Calculated properties

## monoclinic Hf2N3Y2 (space group #12)
r²SCAN results
magnetic moment: 0.00 μB/formula unit

## tetragonal ErGa4Zr2 (space group #139)
r²SCAN results
remark: another spin order may be lower
magnetic moment: 3.22 μB/formula unit

## trigonal F6LiMoTl (space group #149)
WC results
remark: another spin order may be lower
magnetic moment: 2.00 μB/formula unit

## tetragonal CuLi2S4V (space group #111)
r²SCAN+rVV10 results
magnetic moment: 0.00 μB/formula unit

## Ti4O5 (space group I4/m)
r²SCAN+U results
magnetic moment: 0.00 μB/formula unit

## CuAlTeS (space group Cc)
r²SCAN results
magnetic moment: 0.00 μB/formula unit

## tetragonal Ga3I (space group #122)
r²SCAN+rVV10 results
magnetic moment: 0.00 μB/formula unit

## tetragonal HfMn2Sb2 (space group #139)
r²SCAN results
remark: another spin order may be lower
magnetic moment: 7.09 μB/formula unit

## Tl2RuBr6 (space group P4/mnc)
r²SCAN+rVV10 results
magnetic moment: 0.00 μB/formula unit

## α-Cu2O7V2
r²SCAN+U results
magnetic moment: 0.00 μB/formula unit

## monoclinic Li2Mn3O8Sb (space group #12)
GGA-PBE results
magnetic moment: 3.98 μB/formula unit

## cubic CoCuRhW (space group #216)
PBEsol+SOC results
remark: doubtful
magnetic moment: 0.50 μB/formula unit

## monoclinic F2FeLiO (space group #15)
r²SCAN+U results
magnetic moment: 0.00 μB/formula unit

## tetragonal Nb6RuV (space group #139)
r²SCAN results
magnetic moment: 0.00 μB/formula unit

## orthorhombic Ba2Cu2MnO5 (space group #65)
r²SCAN results
remark: another spin order may be lower
magnetic moment: 4.84 μB/formula unit

## PrSeCl (space group Pnma)
GGA-PBE results
remark: 4f moments left out
magnetic moment: 0.00 μB/formula unit

## CoPdF4 (space group Cmmm)
GGA-PBE results
remark: doubtful: the run may have ended in a false, metastable or unconverged electronic or spin state; another spin order may be lower
magnetic moment: 1.13 μB/formula unit

## cubic OTi3Zn (space group #221)
r²SCAN results
magnetic moment: 0.00 μB/formula unit

## Zr2CuSbP2 (space group R3m)
r²SCAN results
magnetic moment: 0.00 μB/formula unit

## Cr2N (space group P-31m)
vdW-DF3-opt2 results
magnetic moment: 0.00 μB/formula unit

## tetragonal FeGa8Lu2 (space group #123)
GGA-PBE results
magnetic moment: 0.00 μB/formula unit

## La2Mg2Te5 (space group Pm)
r²SCAN+rVV10 results
magnetic moment: 0.00 μB/formula unit

## orthorhombic FScSe (space group #63)
r²SCAN results
magnetic moment: 0.00 μB/formula unit

## rhombohedral In5Rh6Ta (space group #160)
r²SCAN results
magnetic moment: 0.00 μB/formula unit